Simulation summary

compound	symmetry	case	functional	result	measured
Zn<sub>3</sub>ScLa<sub>2</sub>	P6<sub>3</sub>/mmc	-	r²SCAN	hull distance 88 meV per atom; cohesion energy 2.98 eV atom⁻¹; N(E<sub>F</sub>) 0.91 per eV per atom; bare Sommerfeld coefficient 12.84 mJ/(mol K²); mass density 6.25 g/cm3	-
Rh<sub>8</sub>Ir(001) slab	I4/mmm	5.7 Å film	PBEsol+DMFT	linear specific heat coefficient γ 38.043 mJ/(mol K²)	-
Ti3VS3Se5	P3m1	+3% uniaxial strain along [1-100], other dimensions held	PBEsol+DMFT	linear specific heat coefficient γ 18.02 mJ/(mol K²)	-
Al<sub>6</sub>Ti	C2/m	-	PBEsol+DMFT	linear specific heat coefficient γ 14.007 mJ/(mol K²)	-
Cr<sub>3</sub>Ti<sub>2</sub>Si	P6<sub>3</sub>/mmc	-	r²SCAN	hull distance 140 meV per atom; cohesion energy 4.30 eV atom⁻¹; N(E<sub>F</sub>) 0.89 per eV per atom; bare Sommerfeld coefficient 12.54 mJ/(mol K²); mass density 5.86 g/cm3	-
Sc<sub>2</sub>S	P6<sub>3</sub>mc	-	r²SCAN	hull distance 36 meV per atom; cohesion energy 5.05 eV atom⁻¹; N(E<sub>F</sub>) 0.65 per eV per atom; bare Sommerfeld coefficient 4.59 mJ/(mol K²); mass density 3.26 g/cm3	-
RhNiSe<sub>4</sub>	P2/m	-	r2SCAN+rVV10	hull distance 26 meV per atom; cohesion energy 4.00 eV atom⁻¹; N(E<sub>F</sub>) 0.31 per eV per atom; bare Sommerfeld coefficient 4.44 mJ/(mol K²); mass density 7.06 g/cm3	-
VZn8	I4/mmm	-	r²SCAN	hull distance 52 meV per atom; cohesion energy 1.82 eV atom⁻¹; N(E<sub>F</sub>) 0.34 per eV per atom; bare Sommerfeld coefficient 7.20 mJ/(mol K²); mass density 7.49 g/cm3	-
B2 TiCo	Pm-3m	-	PBEsol+DMFT	linear specific heat coefficient γ 10.742 mJ/(mol K²)	-
ZnCo<sub>2</sub>Zr	Fm-3m	-	r²SCAN	hull distance 34 meV per atom; cohesion energy 4.38 eV atom⁻¹; N(E<sub>F</sub>) 0.42 per eV per atom; bare Sommerfeld coefficient 3.92 mJ/(mol K²); mass density 8.19 g/cm3	-
Cu<sub>6</sub>HfSi<sub>2</sub>	P4/mmm	-	r2SCAN, harmonic, at constant volume	isochoric heat capacity at 298 K from r2SCAN harmonic lattice dynamics 205.2 J/(mol K)	-
Pt<sub>6</sub>PdFe	P4/mmm	-	r²SCAN	hull distance 0.0 meV per atom; cohesion energy 5.54 eV atom⁻¹; N(E<sub>F</sub>) 0.92 per eV per atom; bare Sommerfeld coefficient 17.36 mJ/(mol K²); mass density 18.56 g/cm3; spin-orbit-corrected formation energy per atom -0.174 eV atom⁻¹	-
Zr2ZnIn	P4/mmm	-	r²SCAN	hull distance 40 meV per atom; cohesion energy 4.16 eV atom⁻¹; N(E<sub>F</sub>) 0.88 per eV per atom; bare Sommerfeld coefficient 8.28 mJ/(mol K²); mass density 7.49 g/cm3	-
DyScSb	P4/nmm	-	r2SCAN+rVV10	hull distance 0.0 meV per atom; N(E<sub>F</sub>) 0.63 per eV per atom; bare Sommerfeld coefficient 4.44 mJ/(mol K²); mass density 7.23 g/cm3; total magnetic moment without the 4f contribution 0.33 μB per formula unit; spin-orbit-corrected formation energy per atom -1.020 eV atom⁻¹	-
NbSc<sub>2</sub>B<sub>6</sub>	P6/mmm	-	PBEsol+DMFT	linear specific heat coefficient γ 4.167 mJ/(mol K²)	-
Nb<sub>3</sub>Al	Immm	-	PBEsol+DMFT	linear specific heat coefficient γ 10.696 mJ/(mol K²)	Nb3Al (Pm-3n): Sommerfeld coefficient = 32 mJ/(mol K²)